Calculations on trigonal SrTiTeO6 (space group P-31c) with DFT-r2SCAN yield a net spin moment of 0.00 Bohr magnetons per atom.
Calculations on rhombohedral GaAlAsP (space group R3m) with DFT-HSE06 yield a net spin moment of 0.00 Bohr magnetons per atom.
Calculations on claudetite II (arsenic trioxide) (space group P21/c) with r2SCAN+rVV10 yield a phonon free energy F_ph(50 K) of 65 meV atom⁻¹, a phonon free energy F_ph(100 K) of 62 meV atom⁻¹, a phonon free energy F_ph(200 K) of 49 meV atom⁻¹, a phonon free energy F_ph(298 K) of 28 meV atom⁻¹, a phonon free energy F_ph(600 K) of -70 meV atom⁻¹ and a phonon free energy F_ph(1000 K) of -256 meV atom⁻¹.
With r2SCAN+U, we obtain for monoclinic Cu2PtO5 (space group C2/c) a net spin moment of 0.00 Bohr magnetons per atom.
Calculations on orthorhombic Ag2ICl2 (space group Immm) with r2SCAN+rVV10 yield a solar absorptance of an opaque sample of 60 %, a hyperbolic spectral bandwidth Δ(ħω) of 1.24 eV and a mean interband ε″ (800–2500 nm) of 5.7.
Calculations on Co2Sn3Te3 (space group R-3) with DFT-HSE06 yield a calculated E_g (direct) of 1.09 eV, a calculated E_g (with SOC) of 1.04 eV and a calculated E_g^dir (with SOC) of 1.04 eV.
Calculations on BaPt4B4 (space group I4/m) with DFT-r2SCAN yield an ε″ (interband, 0.5 eV) of 39, an ε″ (interband, 0.75 eV) of 40, an ε″ (interband, 1 eV) of 38, an ε″ (interband, 1.25 eV) of 31, an ε″ (interband, 1.5 eV) of 24 and an ε″ (interband, 2 eV) of 17.
With DFT-r2SCAN, we obtain for the gamma2-Mn5Al8(11-20) surface (terminated by 2 Al over Mn2Al2) a vacuum work function of 4.31 eV.
With r2SCAN with spin–orbit coupling, we obtain for holes in Ca4GeP4 (space group P42/nmc) (remark: The undoped crystal's own electrons and holes change the coefficient by 10 μV/K or more up to 10¹⁹ per cm³ at 600 K and up to 10²⁰ at 900 K, and the second set's often at heavier doping and lower temperature too. Those values, of which some even have their sign reversed, hang on the gap, and on giving electrons and holes the same relaxation time. r2SCAN usually makes a gap too narrow. HSE06 gives these bands a gap of 0.79 eV) a (PF/τ)_max (300 K) of 10 ×10¹⁰ W/(m K² s), a (PF/τ)_max (600 K) of 26 ×10¹⁰ W/(m K² s) and a (PF/τ)_max (900 K) of 37 ×10¹⁰ W/(m K² s).
With DFT-r2SCAN, we obtain for tetragonal ordered Ga0.75Al0.25P (space group I-42m) a largest linear electro-optic coefficient of 1.46 pm/V, a max. electro-optic FOM (n³r) of 38.2 pm/V and a maximum n³r/ε with ε along the applied field of 3.50 pm/V.
Calculations on AgCdO2 (space group C2/m) with DFT-r2SCAN yield an energy above the convex hull of 6 meV atom⁻¹, an atomisation energy per atom of 3.11 eV per atom and a crystallographic density D_x of 8.05 g/cm³.
With DFT-r2SCAN, we obtain for triclinic SrAl2(P2O7)2 (space group P-1) (at 600 K) an a-axis lattice thermal conductivity of 2.9 W m-1 K-1, a lattice contribution to the b-axis thermal conductivity of 2.8 W m-1 K-1 and a LTC along the c-axis of 1.9 W m-1 K-1.
With r2SCAN with spin–orbit coupling, we obtain for hole-type charge carriers in monoclinic BiScS3 (space group P21/m) (remark: The undoped crystal's own electrons and holes change the coefficient by 10 μV/K or more up to 10¹⁸ per cm³ at 900 K, and the second set's often at heavier doping and lower temperature too. Those values hang on the gap, and on giving electrons and holes the same relaxation time. r2SCAN usually makes a gap too narrow. HSE06 gives these bands a gap of 1.39 eV) a thermopower S with 1e+18 carriers/cm³ at 300 K of 516 uV/K, a thermopower S with 1e+19 carriers/cm³ at 300 K of 320 uV/K, a thermopower S with 1e+20 carriers/cm³ at 300 K of 143 uV/K and a thermopower S with 1e+21 carriers/cm³ at 300 K of 23 uV/K.
With DFT-r2SCAN, we obtain for orthorhombic YbNiGa2 (space group Cmcm) a resistivity × MFP, worst axis of 13.9 ×10⁻¹⁶ Ω m².
Calculations on triclinic As2SnSe5 (space group P1) (on the lattice of Sb2SnSe5) with rVV10 yield a lowest optical phonon frequency at Γ (imaginary shown as negative) of 34.84 cm-1.
With DFT-r2SCAN, we obtain for tetragonal Sr2Pd3AgGa4 (space group P-4m2) a spectral reflectance R(λ) at 450 nm of 65 %, a spectral reflectance R(λ) at 550 nm of 72 %, a spectral reflectance R(λ) at 633 nm of 75 % and a spectral reflectance R(λ) at 650 nm of 76 %.